First-principles data

compound & space group & lab value & method & result \\
\hline
K$_2$Te$_2$O$_5$ & P2$_1$/c & - & DFT-r2SCAN & constant-volume heat capacity at 50 K 54.9 J/(mol K); constant-volume heat capacity at 100 K 109.8 J/(mol K); constant-volume heat capacity at 200 K 161.1 J/(mol K); constant-volume heat capacity at 298 K 185.4 J/(mol K); constant-volume heat capacity at 600 K 211.5 J/(mol K); constant-volume heat capacity at 1000 K 219.6 J/(mol K) \\
SmRh$_2$B$_2$C & I4/mmm & - & DFT-r2SCAN & energy above the ground-state hull 0.0 meV atom⁻¹; N(E$_F$) 0.32 per eV per atom; Sommerfeld constant without mass enhancement 4.62 mJ/(mol K²); D$_{calc}$ 8.65 g/cc \\
Ta5NbSn2 & P-4m2 & - & DFT-r2SCAN & energy above the ground-state hull 4 meV atom⁻¹; atomisation energy per atom 6.70 eV per atom; N(E$_F$) 1.16 per eV per atom; Sommerfeld constant without mass enhancement 21.84 mJ/(mol K²); D$_{calc}$ 13.81 g/cc; ΔE$_f$ with SOC -0.115 eV per atom \\
zirconium oxide ZrO$_2$ & P4$_2$/nmc & ZrO2 (phase not stated): standard entropy = 50.4 J/(mol K) (298 K) & DFT-PBEsol & entropy at 298.15 K 54.90 J/(mol K) \\